[DFT (r2SCAN)] Hf-Ag compound HfAg₃ (space group No. 129): elastic constant (C11) = 147 GPa, elastic constant (C12) = 63.1 GPa, elastic constant (C13) = 96.8 GPa, elastic constant (C33) = 119 GPa, elastic constant (C44) = 55.0 GPa, elastic constant (C66) = 30.2 GPa
[DFT (r2SCAN)] Mg-Pt-In compound MgPt₂In (space group No. 25): states at the Fermi level per eV per atom of its element (Pt 5d) = 0.18, states at the Fermi level per eV per atom of its element (In 5s) = 0.036, states at the Fermi level per eV per atom of its element (In 5p) = 0.27
[r2SCAN+U+rVV10] Cu(HSeO3)2·2H2O (space group P21/c): Neel temperature = 7.3 K, mean field temperature = 16 K, Curie Weiss temperature = -16 K, magnon bandwidth = 8.5 meV, fastest magnon speed = 5.7 km/s, slowest magnon speed = 0.33 km/s
[DFT-LDA] HfNbN (space group Pmn21) (remark: doubtful: it includes the strain energy of another functional's geometry): energy of formation = -1.37 eV/atom
[hybrid DFT (HSE06)] pyrite-type stannic oxide, (111) face, terminated by 3 O, with Sn₄O₂ beneath, from the bulk band edges: surface electron affinity = 6.68 eV; vs observed: SnO2 (P42/mnm): surface electron affinity 4.9 eV
[DFT (r2SCAN)] KZn₄SbO₇ (space group No. 186): elastic constant (C11) = 221 GPa, elastic constant (C12) = 118 GPa, elastic constant (C13) = 106 GPa, elastic constant (C33) = 235 GPa, elastic constant (C44) = 46.0 GPa
[PET-OMAD-S (machine-learned potential)] Nb₃MoSi₂Ge₂ (space group No. 25) (remark: doubtful: it relaxed to a cell whose proportions differ from the given one's by over 8%): lowest optical phonon at the zone centre (negative if imaginary) = 62.11 cm⁻¹
[DFT (r2SCAN)] lanthanum rhodium silicide (LaRh₆Si₄) (space group No. 187): mean Bader basin volume (La) = 18.9 Å³, mean Bader basin volume (Rh) = 16.5 Å³, mean Bader basin volume (Si) = 11.1 Å³
[r2SCAN shifted to the HSE06 gap] TlCu(SO₄)₂ (space group No. 147): theoretical onset above band gap = 0.09 eV, onset of direct absorption at 10 per μm = 1.40 eV, direct absorption at 589 nm = 37 per μm, efficiency of an ideal solar cell 0.5 μm thick by direct absorption = 30.0 %
[r2SCAN+rVV10] Ru4NiPt3P4 (space group P-43m): theoretical band gap = 0.00 eV
[r2SCAN+rVV10] 2H-MoSeS (space group P63mc): field gradient Vzz (S) = -5.27 ×10²¹ V/m², field gradient's asymmetry (S) = 0.00, quadrupole coupling size (S) = 8.84 MHz, highest NQR line (S) = 4.42 MHz
[HSEsol] SrSnSeTe (space group No. 25): theoretical band gap = 0.70 eV
[hybrid DFT (HSE06)] magnesia, Ga on the Mg site complexed with Ti on the Mg site: metastable transition level above valence band (+1/0) = 5.58 eV, metastable transition level below conduction band (+1/0) = 0.96 eV, metastable transition level above valence band (0/-1) = 5.55 eV, metastable transition level below conduction band (0/-1) = 0.99 eV
[DFT (r2SCAN)] sodium neptunium molybdenum oxide (Na₂NpMoO₆) (space group No. 14): energy above hull = 138 meV/atom, cohesive energy = 5.46 eV/atom, density = 6.20 g/cm³, formation energy with spin-orbit coupling = -2.542 eV/atom
[DFT (r2SCAN)] Ta-Ni-Al compound TaNiAl (space group No. 74): absorption of a small sphere in water (400 to 700 nm) = 15 μm²/μm³, absorption of a small sphere in water (700 to 1350 nm) = 4.6 μm²/μm³
[r2SCAN+rVV10] mercury arsenide (HgAs₂) (space group No. 164): energy of formation = 0.04 eV/atom
[DFT (r2SCAN)] hafnium phosphide (Hf₂₇P₁₆) (space group No. 71): volume = 17.6 Å³/atom
[PET-OMat-S (machine-learned potential)] Cs₅CuO₂Te (space group No. 123): lowest optical phonon at the zone centre (negative if imaginary) = 30.66 cm⁻¹
[DFT (r2SCAN)] BaPr2ZnS5 (space group I4/mcm): vibrational free energy (50 K) = 30 meV/atom, vibrational free energy (100 K) = 26 meV/atom, vibrational free energy (200 K) = 6 meV/atom, vibrational free energy (298 K) = -26 meV/atom, vibrational free energy (600 K) = -164 meV/atom, vibrational free energy (1000 K) = -407 meV/atom
[hybrid DFT (HSE06)] lithium scandium vanadium oxide (LiScVO₄) (space group No. 74): sizes of the largest moments within atomic spheres (V) = 0.78 μB
[DFT (r2SCAN)] Sr₃Cu₂Sc₂O₅Se₂ (space group No. 139): mean electron mass = 0.37 m_e
[optPBE-vdW] Mg-Y-Ru compound MgY₆Ru₅ (space group No. 12), Ag on the Ru site (site 3 of 3), 1 in 10: density of states within about 0.4 eV of the Fermi level = 0.562 states/eV per atom
[r2SCAN+U] cesium plutonium bromide (Cs₃PuBr₆) (space group No. 14): mean Bader charge (Cs) = 0.86 e, mean Bader charge (Pu) = 1.96 e, mean Bader charge (Br) = -0.76 e
[DFT (r2SCAN)] iron aluminum silicide (FeAl₂Si) (space group No. 194), (213̄0) face, no spin: surface energy = 1.50 J/m2